Simulation summary

Formula, Symmetry, System, Functional, Remark, Highest-frequency Γ mode without LO–TO splitting [cm^-1], measured
intermetallic Mo3Ni2, No. 12, lattice parameters set to Fe3Ni2 values, DFT (r2SCAN), without LO-TO splitting, 384, -
B19 IrW, No. 51, "+1.6% biaxial strain in (001), no Poisson relaxation", DFT (PBEsol), without LO-TO splitting, 178, -
calcium iridium copper silicide (CaIrCuSi2), No. 119, -, hybrid DFT (HSE06), without LO-TO splitting, 408, -
alpha-Mg, -, -, r²SCAN0, without LO-TO splitting, 267, "highest zone-centre phonon 7.23 THz (hcp, 290 K, Γ3+ mode, from force-constant fit to measured phonon data)"
LiGaSeS, I212121, -1.5% biaxial strain in the (001) plane, DFT (PBEsol), without LO-TO splitting, 389, -
As2Ga3InP2, No. 6, -, DFT (PBEsol), without LO-TO splitting, 345, -
intermetallic CaAgZn2, No. 160, -, PET-MAD-S 1.6 (machine-learned potential), without LO-TO splitting, 194, -
calcium aluminum niobium oxide (Ca2AlNbO6), No. 87, lattice parameters set to Sr2AlNbO6 values, hybrid DFT (HSE06), without LO-TO splitting, 819, -
C4SiTaV2, No. 156, ε_biax = +1% in the (10-10) plane, DFT (r2SCAN), without LO-TO splitting, 730, -
BaCoO6Te, No. 5, -, r²SCAN+U, without LO-TO splitting, 703, -
barium arsenide (BaAs2), No. 7, -, r²SCAN+rVV10, without LO-TO splitting, 246, -
Ag2Ba2H2SeTe, No. 99, -, hybrid DFT (HSE06), without LO-TO splitting, 805, -